Computed values

| crystal | symmetry | method | result |
|---|---|---|---|
| CuZnPdO4 | Imma | r2SCAN | magnetic moment 0.00 μB per formula unit |
| Ba₂CaCl₆ | Fm3̄m | PBE | magnetic moment 0.00 μB per formula unit |
| TlHg2Cl5 | P21/m | r2SCAN+rVV10 | total magnetic moment 0.00 μB per formula unit |
| K₂TiNiH₆ | P3̄m1 | r2SCAN+rVV10 | total magnetic moment 0.00 μB per formula unit |